First-principles data

According to MACE-MPA-0+D3(BJ) (machine-learned potential), Ca2TiSnO6 (space group P4/mmm) has a unit-cell volume (10 atoms) of 123.6 Å³. At the DFT-r2SCAN level, takedaite (Ca₃(BO₃)₂) shows a volume of the unit cell (hexagonal axes, Z = 6) of 757.0 Å³ and a volume per atom of 11.47 Å³. At the DFT-r2SCAN level, Pt3Ga7 (space group Im-3m) shows a unit cell volume of 680.4 Å³ and a number of atoms in the cell of 40. At the r2SCAN+rVV10 level, Ag₂CdTeI₂ (space group Imm2) shows a volume of the unit cell of 417.2 Å³ and a number of formula units Z of 2. At the MS1 level, the hafnium ruthenium cobalt phosphide HfRuCoP₂ (space group I4̄m2) shows a volume of the conventional unit cell (Z = 2) of 133.0 Å³. At the r2SCAN+rVV10 level, Zr₃SSe₅ (space group P3m1) shows a cell volume V of 226.3 Å³, a number of atoms in the cell of 9 and a volume per atom of 25.15 Å³. At the DFT-PBEsol level, AlGeP (space group Cm) shows a conventional cell volume (12 atoms) of 255.5 Å³. At the DFT-r2SCAN level, the terbium titanium nitride TbTi₄N₆ (space group Cmcm) shows a unit cell volume (44 atoms) of 463.3 Å³ and a volume per atom of 10.53 Å³. At the DFT-PBE level, the strontium titanium oxide SrTiO₃ (space group P3m1) shows a unit cell volume of 64.11 Å³ and a number of atoms in the cell of 5. According to PET-MAD-S 1.6 (machine-learned potential), the scandium indium nitride ScInN₂ (space group R3̄m) has a volume of the unit cell (hexagonal axes) of 142.9 Å³, a number of formula units Z of 3 and a volume per atom of 11.90 Å³. According to DFT-PBEsol, Ti6C2O (space group P42/mnm) has a unit cell volume (18 atoms) of 225.0 Å³ and a volume per atom of 12.50 Å³. According to DFT (LDA), the platinum nickel telluride PtNiTe₂ (space group R3m) has a cell volume (hexagonal axes) of 244.7 Å³ and a number of atoms in the cell of 12. At the PET-MAD-S 1.6 (machine-learned potential) level, the tantalum niobium titanium nitride TaNb₂TiN₄ (space group P3m1) shows a unit-cell volume of 84.68 Å³ and a number of atoms in the cell of 8. According to r2SCAN+U, the nickel uranium oxide NiU₂O₆ (space group P321) has a volume of the conventional unit cell of 357.2 Å³ and a number of atoms in the cell of 27. According to DFT-r2SCAN, Cs₄PH₂I₃ (space group Fmm2) has a unit-cell volume of 1544 Å³ and a number of formula units Z of 4. At the DFT-PBEsol level, K2Te (space group Fm-3m) shows a volume of the conventional unit cell of 527.3 Å³, a number of formula units Z of 4 and a volume per atom of 43.94 Å³. At the DFT-PBE level, the aluminum gallium phosphide Al₂GaP₃ (space group Cmc2₁) shows a unit cell volume of 500.7 Å³, a number of atoms in the cell of 24 and a volume per atom of 20.86 Å³. According to PBE0, LaGaOSe₂ (space group Aem2) has a unit cell volume (Z = 4) of 433.2 Å³. According to DFT-r2SCAN, B₄As₃P (space group Pmn2₁) has a volume of the unit cell (16 atoms) of 210.2 Å³. At the DFT-r2SCAN level, Hf3Ta2Ge3 (space group P63/mcm) shows a volume of the conventional unit cell of 288.0 Å³, a number of atoms in the cell of 16 and a volume per atom of 18.00 Å³. According to DFT-r2SCAN, Hf2Ni2GaSb (space group I-42d) has a unit-cell volume (Z = 4) of 421.9 Å³ and a volume per atom of 17.58 Å³. According to DFT-PBE, CoAg intermetallic (space group R3̄m) has a conventional cell volume (hexagonal axes) of 87.39 Å³, a number of formula units Z of 3 and a volume per atom of 14.56 Å³. According to MS0, Cs2Te (space group Fm-3m) has a cell volume V of 727.3 Å³ and a number of formula units Z of 4. According to WC, the calcium zirconium titanium oxide Ca₂ZrTiO₆ (space group Amm2) (remark: doubtful: it relaxed to a cell whose proportions differ from the given one's by over 8%) has a cell volume V of 258.2 Å³ and a number of formula units Z of 2. According to SevenNet-l3i5 (machine-learned potential), the calcium silver cobalt arsenide CaAgCoAs₂ (space group I4̄m2) has a volume of the unit cell of 191.3 Å³ and a number of formula units Z of 2. According to DFT-r2SCAN, Ca3Pt4Al4 (space group I-43m) has a cell volume of 456.9 Å³, a number of formula units Z of 2 and a volume per atom of 20.77 Å³. At the DFT-PBEsol level, Hf4WN4 (space group I4/m) shows a unit cell volume (Z = 2) of 215.9 Å³. At the DFT-r2SCAN level, SrAuGa₄ intermetallic (space group Cmcm) shows a unit cell volume of 487.9 Å³ and a number of formula units Z of 4. According to DFT-PBEsol, scheelite-type HfGeO₄ has a volume of the unit cell (24 atoms) of 244.8 Å³. According to r2SCAN+rVV10, the lithium hafnium iron arsenide LiHfFeAs (space group F4̄3m) has a volume of the conventional unit cell (16 atoms) of 208.6 Å³. At the DFT-PBEsol level, CaTa2O6 (space group C2/m) shows a cell volume (Z = 2) of 246.9 Å³. At the MACE-MPA-0 (machine-learned potential) level, the ruthenium germanide RuGe (space group Pm3̄m) shows a volume of the conventional unit cell (Z = 1) of 27.68 Å³.